DFT results

PBEsol predicts that a (112̄0) slab of KMnVF₆ (P312) (thickness t = 8.2 Å) (remark: doubtful: the gap is so narrow that the bands may be crossed or inverted) has a computed E_gap of 0.11 eV.
r2SCAN+rVV10 predicts that Cs₂CdGeCl₆ (Fm3̄m) has an electron effective mass of 0.32 m0.